Calculated properties

Task: estimate the r2SCAN meta-GGA result for Pd4S in P-421c, No. 114 (uniaxial strain ε = -1% along [110]).
Answer: lowest Γ-point phonon frequency excluding acoustic modes (imaginary reported as negative) 52.04 cm⁻¹

Q: What does rVV10 give for GeAs4STe6 in P-3m1 (on the lattice of GeSb4STe6)?
A: The lowest Γ-point phonon frequency excluding acoustic modes (imaginary reported as negative) is -107.7 cm⁻¹.

Q: What does HSE06 hybrid DFT give for TeSe3O in P1, No. 1 ((010) plane strained biaxially by +2%, remaining dimensions unchanged)?
A: The lowest Γ-point phonon frequency excluding acoustic modes (imaginary reported as negative) is 29.29 cm⁻¹.

Task: estimate the r2SCAN meta-GGA result for K4SiGeP4 in I222.
Answer: lowest Γ-point phonon frequency excluding acoustic modes (imaginary reported as negative) 80.24 cm⁻¹, mean high-frequency relative permittivity 5.179 and n_avg (long-wavelength limit, mean over directions) 2.276

Task: estimate the MACE-MPA-0 (machine-learned potential) result for Mn3Co4Zn in R-3m, No. 166.
Answer: lowest Γ-point phonon frequency excluding acoustic modes (imaginary reported as negative) 131.6 cm⁻¹

Task: estimate the SevenNet-0 (machine-learned potential) result for LaAgAs in P-6m2, No. 187.
Answer: lowest Γ-point phonon frequency excluding acoustic modes (imaginary reported as negative) -29.10 cm⁻¹

Task: estimate the PET-OMat-S (machine-learned potential) result for In4B2As3Sb3 in P3m1, No. 156.
Answer: lowest Γ-point phonon frequency excluding acoustic modes (imaginary reported as negative) 23.58 cm⁻¹

Q: What does r2SCAN meta-GGA give for Cd2Hg3STe4 in R3m, No. 160?
A: The lowest Γ-point phonon frequency excluding acoustic modes (imaginary reported as negative) is 16.39 cm⁻¹.